When MgZr2Zn6 (space group P6/mmm) is calculated with r2SCAN meta-GGA, the shear modulus is 61.6 GPa, the Young's modulus is 152 GPa, the Poisson ratio is 0.24, the density is 6.54 g/cm³, the hydrostatic bulk modulus is 95.5 GPa and the universal anisotropy index is 0.18.
We ran derived from diffusion Monte Carlo on cohesion (with LDA's fixed nodes) and from the RPA on formation and cohesion (on r2SCAN's orbitals) on AlSiCN (space group Pmm2) and found that its shortfall of the RPA's cohesive energy is 0.27 eV per atom.
When Cu2V3Sb(PO4)6 (space group P1) is calculated with HSE06 hybrid DFT, the calculated least direct gap is 0.27 eV.
When Sc$_2$Se$_2$S (space group C2/m) is calculated with r2SCAN meta-GGA, the highest mode slope is 4.0 cm-1/GPa, the highest mode Gruneisen parameter is 0.69, the least Gruneisen parameter of modes from 50 cm-1 is 0.35 and the bulk modulus is 55 GPa.
When Ti$_2$AlSn (space group P4/mmm) is calculated with r2SCAN meta-GGA, the electrons per atom (filled shells, Ti 3d) is 3.0, the band centre from the Fermi level (filled shells, Ti 3d) is -1.50 eV, the electrons per atom (filled shells, Al 3p) is 2.4, the band centre from the Fermi level (filled shells, Al 3p) is -3.55 eV, the electrons per atom (filled shells, Sn 5s) is 1.2 and the band centre from the Fermi level (filled shells, Sn 5s) is -8.60 eV.
When In$_4$AlP$_4$Sb (space group Imm2) is calculated with N12, the calculated band gap is 0.39 eV.
When MnBr4 (space group P2/c) is calculated with r2SCAN+U+rVV10, the magnetisation is 0.26 T and the spin polarisation at Fermi level is 100 %.
We ran DFT (PBEsol) on VCo (space group P2$_1$/m) and found that its lowest optical phonon at the zone centre (negative if imaginary) is 125.1 cm⁻¹.
When K$_2$NpBr$_2$Cl$_4$ (space group C2/m) is calculated with r2SCAN+rVV10, the magnetisation is 0.12 T.
We ran r2SCAN meta-GGA on Sc$_4$RhAgAu$_2$ (space group R-3m) and found that its reflectance (450 nm) is 31 %, its reflectance (550 nm) is 34 %, its reflectance (633 nm) is 52 % and its reflectance (650 nm) is 54 %.
When NaLiAl2Te4 (space group I-4) is calculated with r2SCAN+D3(BJ), the lowest optical phonon at the zone centre (negative if imaginary) is 43.87 cm⁻¹, the mean electronic relative permittivity is 5.348, the long-wavelength refractive index (mean over directions) is 2.312 and the birefringence (extraordinary less ordinary index) is 0.024.
We ran r2SCAN meta-GGA on Hf$_3$Ni$_4$Sb$_2$As$_2$ (space group I-42m) (remark: without LO-TO splitting) and found that its highest zone-center phonon frequency is 260 cm⁻¹.